Simulation summary

## Cd4TeSe3 (space group P-43m)
AMSET without the carriers' screening of phonons (r2SCAN's bands fitted to HSE06's, with spin-orbit coupling) results
fraction of hole scattering due to polar phonons in the pure crystal at 600 K: 93 %
thermoelectric power factor (PF) anisotropy ratio, best/worst axis, with hole doping optimized for the best axis (AMSET, T = 600 K): 1.0
doping-optimised p-type AMSET power factor along the most favourable axis at 600 K: 9.0 μW/(cm K²)
p-type conductivity at p = 10¹⁹ cm⁻³ and 600 K (AMSET): 20 S/cm
hole drift mobility μ computed using AMSET at a carrier density of 10¹⁹ cm⁻³ and 600 K: 12 cm²/(V s)

## La3CuO6 (space group P2/m, monoclinic)
AMSET without the carriers' screening of phonons (r2SCAN's bands fitted to HSE06's, with spin-orbit coupling) results
fraction of hole scattering due to polar phonons in the pure crystal at 600 K: 98 %
thermoelectric power factor (PF) anisotropy ratio, best/worst axis, with hole doping optimized for the best axis (AMSET, T = 600 K): 4.6
doping-optimised p-type AMSET power factor along the most favourable axis at 600 K: 4.6 μW/(cm K²)
p-type conductivity at p = 10¹⁹ cm⁻³ and 600 K (AMSET): 1 S/cm
hole drift mobility μ computed using AMSET at a carrier density of 10¹⁹ cm⁻³ and 600 K: 1 cm²/(V s)

## CaZrN2 (space group R-3m)
AMSET without the carriers' screening of phonons (r2SCAN's bands fitted to HSE06's, with spin-orbit coupling) results
fraction of hole scattering due to polar phonons in the pure crystal at 600 K: 98 %
thermoelectric power factor (PF) anisotropy ratio, best/worst axis, with hole doping optimized for the best axis (AMSET, T = 600 K): 1.9
doping-optimised p-type AMSET power factor along the most favourable axis at 600 K: 8.3 μW/(cm K²)
p-type conductivity at p = 10¹⁹ cm⁻³ and 600 K (AMSET): 34 S/cm
hole drift mobility μ computed using AMSET at a carrier density of 10¹⁹ cm⁻³ and 600 K: 21 cm²/(V s)

## spinel cadmium aluminum sulfide
AMSET without the carriers' screening of phonons (r2SCAN's bands fitted to HSE06's, with spin-orbit coupling) results
fraction of hole scattering due to polar phonons in the pure crystal at 600 K: 87 %
thermoelectric power factor (PF) anisotropy ratio, best/worst axis, with hole doping optimized for the best axis (AMSET, T = 600 K): 1.0
doping-optimised p-type AMSET power factor along the most favourable axis at 600 K: 17.9 μW/(cm K²)
p-type conductivity at p = 10¹⁹ cm⁻³ and 600 K (AMSET): 9 S/cm
hole drift mobility μ computed using AMSET at a carrier density of 10¹⁹ cm⁻³ and 600 K: 5 cm²/(V s)